First-principles data

Crystal; Space group; Case; Theory; Midgap formation energy [eV]
IrSb2; P21/c, monoclinic; O_Sb, 4e position (0.16, 0.64, 0.32), grown under conditions most conducive to this defect; r2SCAN with HSE06 band edges; 2.82